{"formula": "Pd3Cu2Ge", "sg": "Cmmm", "case": "-1% uniaxial strain along [010]", "xc": "DFT-PBEsol", "lowest optical phonon at the zone centre (negative if imaginary) [cm⁻¹]": 95.06}
{"formula": "Sr2N2Cl", "sg": "C2/c", "case": "-2% biaxial strain in the (001) plane", "xc": "DFT-PBEsol", "lowest optical phonon at the zone centre (negative if imaginary) [cm⁻¹]": 83.06}
{"formula": "Nb4Mo3Ni", "sg": "Pmmm", "xc": "DFT-PBEsol", "lowest optical phonon at the zone centre (negative if imaginary) [cm⁻¹]": 94.82}
{"formula": "NiCu8", "sg": "I4/mmm", "xc": "DFT-r2SCAN", "lowest optical phonon at the zone centre (negative if imaginary) [cm⁻¹]": 152.6}
{"formula": "thorium nitride bromide", "sg": "P4/nmm", "case": "(001)-plane biaxial strain: -1.5%, cell clamped out of plane", "xc": "DFT-PBEsol", "remark": "doubtful: it relaxed to a cell whose proportions differ from the given one's by over 8%", "lowest optical phonon at the zone centre (negative if imaginary) [cm⁻¹]": 88.15}
{"formula": "Hf6PtAl2", "sg": "P-62m", "xc": "PET-MAD-S 1.6 (machine-learned potential)", "lowest optical phonon at the zone centre (negative if imaginary) [cm⁻¹]": 79.27}
{"formula": "MoSiC2", "sg": "R3m", "xc": "DFT-PBEsol", "lowest optical phonon at the zone centre (negative if imaginary) [cm⁻¹]": 134.9}
{"formula": "SnCuP", "sg": "P-62m", "xc": "DFT-PBEsol", "lowest optical phonon at the zone centre (negative if imaginary) [cm⁻¹]": -106.2}
{"formula": "Zr2VAl3", "sg": "R-3m", "case": "+2.4% uniaxial strain along [0001], other dimensions held", "xc": "DFT-r2SCAN", "lowest optical phonon at the zone centre (negative if imaginary) [cm⁻¹]": 139.6}
{"formula": "bismuth oxyselenide", "sg": "I4/mmm", "case": "shear strain of +4.5% between the [001] and [110] directions", "xc": "PBE0", "lowest optical phonon at the zone centre (negative if imaginary) [cm⁻¹]": 29.26}
{"formula": "tetradymite-type Sb2SeTe2", "case": "shear strain of +6.75% between the [1-100] and [0001] directions", "xc": "rVV10", "lowest optical phonon at the zone centre (negative if imaginary) [cm⁻¹]": 39.12}
{"formula": "HgPb3Se3Te", "sg": "R3m", "xc": "GFN1-xTB (tight binding)", "lowest optical phonon at the zone centre (negative if imaginary) [cm⁻¹]": 44.87}
{"formula": "trifluorosilane", "sg": "Cmc21", "case": "at 1.5 GPa", "xc": "HSE06+D3", "lowest optical phonon at the zone centre (negative if imaginary) [cm⁻¹]": 48.26}
{"formula": "Rb2CaMgF6", "sg": "Fm-3m", "case": "at 1.5 GPa", "xc": "DFT-HSE06", "lowest optical phonon at the zone centre (negative if imaginary) [cm⁻¹]": 79.97}
{"formula": "B2 CoFe", "sg": "Pm-3m", "case": "(110) in-plane biaxial strain of +1.2%", "xc": "DFT-r2SCAN", "lowest optical phonon at the zone centre (negative if imaginary) [cm⁻¹]": 263.9}
{"formula": "Cd5MgS4Se2", "sg": "P-3m1", "xc": "DFT-r2SCAN", "lowest optical phonon at the zone centre (negative if imaginary) [cm⁻¹]": 40.71}
{"formula": "GeSbTe3", "sg": "R-3", "xc": "r²SCAN+D3(BJ)", "lowest optical phonon at the zone centre (negative if imaginary) [cm⁻¹]": 39.02}
{"formula": "tin selenide", "sg": "I4/mmm", "case": "at 2 GPa", "xc": "rVV10", "lowest optical phonon at the zone centre (negative if imaginary) [cm⁻¹]": 35.76}
{"formula": "NaCl-type scandium monosulfide", "case": "-1.5% strain applied along the [001] axis", "xc": "optB86b-vdW", "lowest optical phonon at the zone centre (negative if imaginary) [cm⁻¹]": 315.3}
{"formula": "RbKZn2P2", "sg": "P-3m1", "xc": "PET-OMat-S (machine-learned potential)", "lowest optical phonon at the zone centre (negative if imaginary) [cm⁻¹]": 52.66, "mean lattice thermal conductivity at 300 K [W/(m K)]": 3.279, "lattice thermal conductivity across the c axis at 300 K [W/(m K)]": 4.385, "lattice thermal conductivity along the c axis at 300 K [W/(m K)]": 1.067, "mean lattice thermal conductivity at 300 K with a single isotope of each element [W/(m K)]": 3.374}
{"formula": "AgCuAsO4", "sg": "I-4", "case": "shear strain of +3% between the [100] and [001] directions", "xc": "DFT-HSE06", "lowest optical phonon at the zone centre (negative if imaginary) [cm⁻¹]": 65.56}
{"formula": "In2Al3N5", "sg": "R-3m", "case": "+1% strain applied along the [11-20] axis", "xc": "DFT-PBEsol", "lowest optical phonon at the zone centre (negative if imaginary) [cm⁻¹]": 87.38, "mean lattice thermal conductivity at 300 K [W/(m K)]": 10.21, "lattice thermal conductivity across the c axis at 300 K [W/(m K)]": 11.43, "lattice thermal conductivity along the c axis at 300 K [W/(m K)]": 7.766, "mean lattice thermal conductivity at 300 K with a single isotope of each element [W/(m K)]": 10.22}
{"formula": "C15 TiCo2", "xc": "DFT-r2SCAN", "lowest optical phonon at the zone centre (negative if imaginary) [cm⁻¹]": 16.74}
{"formula": "Cd3ZnSTe3", "sg": "P3m1", "xc": "Stillinger-Weber (force field)", "lowest optical phonon at the zone centre (negative if imaginary) [cm⁻¹]": 37.90}
{"formula": "AgSn2", "sg": "Fm-3m", "case": "(111) in-plane biaxial strain of +1.6%", "xc": "DFT-r2SCAN", "lowest optical phonon at the zone centre (negative if imaginary) [cm⁻¹]": 79.52}
{"formula": "Sb3AsNb4O16", "sg": "P1", "xc": "DFT-PBEsol", "lowest optical phonon at the zone centre (negative if imaginary) [cm⁻¹]": 48.48, "mean electronic relative permittivity": 6.063, "long-wavelength refractive index (mean over directions)": 2.462}
{"formula": "Nb2Cr3Co", "sg": "R-3m", "xc": "DFT-r2SCAN", "lowest optical phonon at the zone centre (negative if imaginary) [cm⁻¹]": 155.7}
{"formula": "Cd3Hg2Se3TeS", "sg": "Cm", "xc": "Stillinger-Weber (force field)", "lowest optical phonon at the zone centre (negative if imaginary) [cm⁻¹]": 47.40}
{"formula": "cadmium sulfide", "sg": "R3m", "xc": "DFT-r2SCAN", "lowest optical phonon at the zone centre (negative if imaginary) [cm⁻¹]": 38.55, "mean electronic relative permittivity": 5.433, "long-wavelength refractive index (mean over directions)": 2.331, "experiment": "CdS (P63mc): refractive index 2.6 (at 500 nm, 298 K); CdS (wurtzite, P63mc): electronic permittivity 5.32 (298 K)"}
{"formula": "CsCuSe", "sg": "Cmcm", "case": "-1.2% strain applied along the [100] axis", "xc": "DFT-r2SCAN", "lowest optical phonon at the zone centre (negative if imaginary) [cm⁻¹]": 22.79, "mean electronic relative permittivity": 4.037, "long-wavelength refractive index (mean over directions)": 2.009}
{"formula": "LaInSe2", "sg": "Amm2", "xc": "DFT (LDA)", "lowest optical phonon at the zone centre (negative if imaginary) [cm⁻¹]": 18.24}
{"formula": "Ga5PAs3Sb", "sg": "Imm2", "xc": "DFT-PBEsol", "lowest optical phonon at the zone centre (negative if imaginary) [cm⁻¹]": 48.94}